First-principles data

formula & symmetry & functional & result \\
\hline
V$_{2}$TaC$_{2}$ & C2/c & DFT-PBEsol & unit cell volume 218.6 Å³; number of atoms in the cell 20; volume per atom 10.93 Å³ \\
VPt$_{3}$Zn$_{2}$ & P4/mmm & r²SCAN-L & cell volume 86.79 Å³; number of formula units Z 1 \\
TiHgSe$_{2}$ & R3m & PET-MAD-S 1.6 (machine-learned potential) & unit-cell volume (hexagonal axes, 12 atoms) 297.2 Å³ \\
rock-salt PuSb & - & DFT-PBEsol & cell volume V 230.8 Å³; number of atoms in the cell 8; volume per atom 28.85 Å³ \\